* orthorhombic BaPd$_2$Zn$_5$ [Immm]: r²SCAN magnitude of e²qQ/h at the Pd site 32.4 MHz, highest nuclear quadrupole resonance frequency of palladium 9.15 MHz
* antiperovskite Mn$_3$PtN: r²SCAN magnitude of e²qQ/h at the N site 0.454 MHz, highest nuclear quadrupole resonance frequency of nitrogen 0.340 MHz
* tetragonal NaCd$_2$AlO$_4$ [I-42m]: r²SCAN magnitude of e²qQ/h at the O site 2.45 MHz, highest nuclear quadrupole resonance frequency of oxygen 0.704 MHz
* orthorhombic NbCoNiPt [Pmmm]: r²SCAN magnitude of e²qQ/h at the Co site 23.1 MHz, highest nuclear quadrupole resonance frequency of cobalt 4.94 MHz, electric field gradient V$_{zz}$ at Ni 2.20 ×10²¹ V/m², η$_Q$(Ni) 0.82, magnitude of e²qQ/h at the Ni site 8.62 MHz, highest nuclear quadrupole resonance frequency of nickel 4.77 MHz
* La3Zn2In2 [C2/m]: r²SCAN magnitude of e²qQ/h at the In site 199 MHz, highest nuclear quadrupole resonance frequency of indium 30.5 MHz
* monoclinic Na$_2$SrCdF$_6$ [P2$_1$/c]: r²SCAN magnitude of e²qQ/h at the Sr site 57.2 MHz, highest nuclear quadrupole resonance frequency of strontium 8.88 MHz, electric field gradient V$_{zz}$ at Cd -4.30 ×10²¹ V/m², η$_Q$(Cd) 0.60
* triclinic C$_{26}$H$_{24}$Cl$_2$CoN$_8$O$_{10}$S$_2$ [P-1]: r2SCAN+rVV10 magnitude of e²qQ/h at the S site 24.9 MHz, highest nuclear quadrupole resonance frequency of sulfur 12.9 MHz, electric field gradient V$_{zz}$ at Cl 1.13 ×10²¹ V/m², η$_Q$(Cl) 0.23, magnitude of e²qQ/h at the Cl site 2.22 MHz, highest nuclear quadrupole resonance frequency of chlorine 1.12 MHz
* tetragonal CaVSi$_4$O$_{10}$ [P4/ncc]: r2SCAN+U magnitude of e²qQ/h at the V site 17.4 MHz, highest nuclear quadrupole resonance frequency of vanadium 3.51 MHz, electric field gradient V$_{zz}$ at Si -3.33 ×10²¹ V/m², η$_Q$(Si) 0.27
* tetragonal TiGaSb [P4/nmm]: r²SCAN magnitude of e²qQ/h at the Ga site 4.44 MHz, highest nuclear quadrupole resonance frequency of gallium 2.22 MHz, electric field gradient V$_{zz}$ at Sb 16.8 ×10²¹ V/m², η$_Q$(Sb) 0.00, magnitude of e²qQ/h at the Sb site 220 MHz, highest nuclear quadrupole resonance frequency of antimony 66.1 MHz
* rhombohedral LaNiRh$_2$Ga$_4$ [R-3m]: r²SCAN magnitude of e²qQ/h at the Ni site 1.96 MHz, highest nuclear quadrupole resonance frequency of nickel 0.980 MHz, electric field gradient V$_{zz}$ at Rh 0.61 ×10²¹ V/m², η$_Q$(Rh) 0.00
* rhombohedral ScHf$_2$Ni$_9$ [R-3m]: r²SCAN magnitude of e²qQ/h at the Hf site 464 MHz, highest nuclear quadrupole resonance frequency of hafnium 99.4 MHz
* rhombohedral InGaAsP [R3m]: r2SCAN+rVV10 magnitude of e²qQ/h at the Ga site 2.76 MHz, highest nuclear quadrupole resonance frequency of gallium 1.38 MHz, electric field gradient V$_{zz}$ at As 5.12 ×10²¹ V/m², η$_Q$(As) 0.00, magnitude of e²qQ/h at the As site 38.5 MHz, highest nuclear quadrupole resonance frequency of arsenic 19.3 MHz
* monoclinic Ga$_2$GeSe$_6$ [C2/c]: r2SCAN+rVV10 magnitude of e²qQ/h at the Ge site 31.0 MHz, highest nuclear quadrupole resonance frequency of germanium 5.07 MHz
* monoclinic La$_4$Sb$_2$N$_2$S [C2/m]: r2SCAN+rVV10 magnitude of e²qQ/h at the N site 0.629 MHz, highest nuclear quadrupole resonance frequency of nitrogen 0.602 MHz, electric field gradient V$_{zz}$ at S -0.99 ×10²¹ V/m², η$_Q$(S) 0.52, magnitude of e²qQ/h at the S site 1.66 MHz, highest nuclear quadrupole resonance frequency of sulfur 0.868 MHz
* hexagonal LaHS [P6$_3$/mmc]: r²SCAN magnitude of e²qQ/h at the H site 0.028 MHz, highest nuclear quadrupole resonance frequency of hydrogen 0.021 MHz, electric field gradient V$_{zz}$ at S 0.66 ×10²¹ V/m², η$_Q$(S) 0.00, magnitude of e²qQ/h at the S site 1.12 MHz, highest nuclear quadrupole resonance frequency of sulfur 0.558 MHz
* orthorhombic Ba$_2$HfAs$_3$ [Cmcm]: r2SCAN+rVV10 magnitude of e²qQ/h at the Hf site 788 MHz, highest nuclear quadrupole resonance frequency of hafnium 165 MHz
* rhombohedral GaTi$_3$VSe$_8$ [R3m]: r²SCAN magnitude of e²qQ/h at the Ti site 4.69 MHz, highest nuclear quadrupole resonance frequency of titanium 0.985 MHz, electric field gradient V$_{zz}$ at V 1.03 ×10²¹ V/m², η$_Q$(V) 0.00, magnitude of e²qQ/h at the V site 1.29 MHz, highest nuclear quadrupole resonance frequency of vanadium 0.277 MHz
* tetragonal SrLaZn$_2$ [P4/mmm]: r²SCAN magnitude of e²qQ/h at the La site 3.22 MHz, highest nuclear quadrupole resonance frequency of lanthanum 0.689 MHz, electric field gradient V$_{zz}$ at Zn 1.15 ×10²¹ V/m², η$_Q$(Zn) 0.71, magnitude of e²qQ/h at the Zn site 3.41 MHz, highest nuclear quadrupole resonance frequency of zinc 0.945 MHz
* tetragonal KLiMnI$_4$ [I-4]: r2SCAN+U+rVV10 magnitude of e²qQ/h at the Li site 0.031 MHz, highest nuclear quadrupole resonance frequency of lithium 0.016 MHz, electric field gradient V$_{zz}$ at Mn 7.28 ×10²¹ V/m², η$_Q$(Mn) 0.00, magnitude of e²qQ/h at the Mn site 58.1 MHz, highest nuclear quadrupole resonance frequency of manganese 17.4 MHz
* monoclinic RbMnCmWO$_6$ [P2$_1$]: r2SCAN+U magnitude of e²qQ/h at the Mn site 46.1 MHz, highest nuclear quadrupole resonance frequency of manganese 13.7 MHz, electric field gradient V$_{zz}$ at W 5.85 ×10²¹ V/m², η$_Q$(W) 0.99
* SrCaSn [P63/mmc]: r²SCAN magnitude of e²qQ/h at the Ca site 2.52 MHz, highest nuclear quadrupole resonance frequency of calcium 0.540 MHz, electric field gradient V$_{zz}$ at Sn 8.07 ×10²¹ V/m², η$_Q$(Sn) 0.00
* triclinic C$_{28}$H$_{16}$N$_4$O$_2$S$_2$ [P-1]: r2SCAN+rVV10 magnitude of e²qQ/h at the S site 28.9 MHz, highest nuclear quadrupole resonance frequency of sulfur 15.8 MHz
* Zr4NiCuP2 [Pm]: r²SCAN magnitude of e²qQ/h at the Cu site 15.1 MHz, highest nuclear quadrupole resonance frequency of copper 7.88 MHz
* monoclinic MgSb$_2$S$_4$ [C2/m]: r2SCAN+rVV10 magnitude of e²qQ/h at the Sb site 304 MHz, highest nuclear quadrupole resonance frequency of antimony 90.9 MHz
* orthorhombic ScIrZn [Cmcm]: r²SCAN magnitude of e²qQ/h at the Zn site 29.4 MHz, highest nuclear quadrupole resonance frequency of zinc 8.77 MHz
* orthorhombic Cs$_2$KGeBr$_5$ [Cmc2$_1$]: r2SCAN+rVV10 magnitude of e²qQ/h at the Ge site 27.7 MHz, highest nuclear quadrupole resonance frequency of germanium 4.57 MHz
* LaNi2Si2N [I4/mmm]: r²SCAN magnitude of e²qQ/h at the N site 0.137 MHz, highest nuclear quadrupole resonance frequency of nitrogen 0.103 MHz
* tetragonal Ti$_5$ZnBi$_2$ [I4/mcm]: r²SCAN magnitude of e²qQ/h at the Bi site 290 MHz, highest nuclear quadrupole resonance frequency of bismuth 45.4 MHz
* monoclinic RbNiVS$_3$ [P2$_1$/m]: r²SCAN magnitude of e²qQ/h at the Ni site 5.53 MHz, highest nuclear quadrupole resonance frequency of nickel 2.90 MHz, electric field gradient V$_{zz}$ at V -2.51 ×10²¹ V/m², η$_Q$(V) 0.14, magnitude of e²qQ/h at the V site 3.16 MHz, highest nuclear quadrupole resonance frequency of vanadium 0.676 MHz
* CaAgGa2Al [I-4m2]: r²SCAN magnitude of e²qQ/h at the Al site 3.64 MHz, highest nuclear quadrupole resonance frequency of aluminum 1.09 MHz
* orthorhombic LiHgI [Cmcm]: r2SCAN+rVV10 magnitude of e²qQ/h at the I site 126 MHz, highest nuclear quadrupole resonance frequency of iodine 34.2 MHz
* monoclinic CsK$_2$Na$_3$Br$_6$ [C2/m]: r2SCAN+rVV10 magnitude of e²qQ/h at the K site 1.58 MHz, highest nuclear quadrupole resonance frequency of potassium 0.803 MHz